Computed values

crystal & space group & method & remark & result \\
\hline
MnCl2 & Pn-3m & r²SCAN+U+rVV10 & - & unit cell volume (Z = 2) 160.4 Å³; volume per atom 26.74 Å³ \\
CrAu3 & I4/mmm & r2SCAN meta-GGA & - & unit cell volume (16 atoms) 271.7 Å³ \\
NaNO2 & Imm2 & r2SCAN meta-GGA & - & unit cell volume 102.3 Å³; number of formula units Z 2; volume per atom 12.79 Å³ \\
orthorhombic SrAu2GeO4 & I222 & GGA-PBEsol & - & unit cell volume 255.9 Å³; number of atoms in the cell 16; volume per atom 16.00 Å³ \\
monoclinic AgScSi2O6 & C2/c & r2SCAN meta-GGA & - & unit cell volume (Z = 4) 467.6 Å³ \\
tetragonal SrLa2InN & P4/mmm & MS-B86bl & - & unit cell volume 139.3 Å³; number of atoms in the cell 5; volume per atom 27.87 Å³ \\
Ti2SiGeO8 & Immm & rigid-ion Morse (force field) & - & unit cell volume 231.7 Å³; number of formula units Z 2 \\
TaBe2 & Fd-3m & r2SCAN meta-GGA & - & unit cell volume 275.7 Å³; number of formula units Z 8 \\
tetragonal BaWO4 & I4_1/amd & r2SCAN meta-GGA & - & unit cell volume 463.0 Å³; number of atoms in the cell 24; volume per atom 19.29 Å³ \\
Co2Al2Si3 & C2/m & r2SCAN meta-GGA & - & unit cell volume 193.6 Å³; number of formula units Z 2; volume per atom 13.83 Å³ \\
triclinic Hg2P2Se6 & P-1 & rev-vdW-DF2 & - & unit cell volume 257.0 Å³; number of formula units Z 1; volume per atom 25.70 Å³ \\
tetragonal SrCa2Au3 & P4/mmm & PET-OMAD-S (machine-learned potential) & - & unit cell volume (Z = 1) 143.9 Å³ \\
Hf3Nb2Se9Te & P3m1 & rVV10 & - & unit cell volume (15 atoms) 375.9 Å³ \\
tetragonal CaCu2P2 & P4/nmm & MACE-MPA-0 (machine-learned potential) & - & unit cell volume (10 atoms) 161.3 Å³ \\
tetragonal Sc8C5H3 & P-4m2 & GGA-PBEsol & - & unit cell volume 197.0 Å³; number of atoms in the cell 16; volume per atom 12.31 Å³ \\
rhombohedral HfNb3C4 & R-3m & r2SCAN meta-GGA & - & unit cell volume (hexagonal axes) 276.7 Å³; number of formula units Z 3 \\
In2AsSb & R-3m & PET-OMAD-S (machine-learned potential) & - & unit cell volume (hexagonal axes, 12 atoms) 299.6 Å³ \\
rhombohedral KCaI3 & R-3 & r²SCAN+rVV10 & - & unit cell volume (hexagonal axes) 1314 Å³; number of atoms in the cell 30; volume per atom 43.80 Å³ \\
hexagonal UCoGe & P6_3/mmc & MACE-MPA-0 (machine-learned potential) & - & unit cell volume 100.3 Å³; number of formula units Z 2 \\
Ta2V3Si & P63/mmc & GGA-PBE & - & unit cell volume (Z = 2) 177.8 Å³ \\
Li3SbS4 & I-42m & HSE06 hybrid DFT & - & unit cell volume 348.6 Å³; number of formula units Z 2 \\
hilgardite-1A (Ca2B5O9Cl·H2O) & P1 & r2SCAN meta-GGA & - & unit cell volume (Z = 1) 205.4 Å³; volume per atom 10.27 Å³ \\
CuAl2-type FeSn2 & - & r2SCAN meta-GGA & - & unit cell volume 230.6 Å³; number of formula units Z 4 \\
tetragonal ordered Ti0.8Zr0.2 & I4/m & SevenNet-l3i5 (machine-learned potential) & doubtful: it relaxed to a cell whose proportions differ from the given one's by over 8% & unit cell volume (10 atoms) 186.1 Å³; volume per atom 18.61 Å³ \\
tetragonal Hf2AgCu & P4mm & TM & - & unit cell volume 70.63 Å³; number of formula units Z 1; volume per atom 17.66 Å³ \\
Zr3NbC2N2 & R-3m & optPBE-vdW & - & unit cell volume (hexagonal axes) 294.0 Å³; number of formula units Z 3; volume per atom 12.25 Å³ \\
Ru4CoPt3Al8 & I4/mmm & r2SCAN meta-GGA & - & unit cell volume (Z = 2) 424.7 Å³ \\
tetragonal MnCo2Ni & I-4m2 & r2SCAN meta-GGA & - & unit cell volume 91.99 Å³; number of formula units Z 2; volume per atom 11.50 Å³ \\
InGaZnO4 & R3m & r²SCAN+D3(BJ) & - & unit cell volume (hexagonal axes, Z = 3) 242.6 Å³; volume per atom 11.55 Å³ \\
trigonal Tl3Ba3HfIrTa4O18 & P-3m1 & r2SCAN meta-GGA & - & unit cell volume (60 atoms) 811.8 Å³ \\
orthorhombic Li5NbO4 & Pnma & r2SCAN meta-GGA & - & unit cell volume 359.6 Å³; number of atoms in the cell 40 \\
AlInSe2 & Cm & BEEF-vdW & - & unit cell volume 195.6 Å³; number of formula units Z 2 \\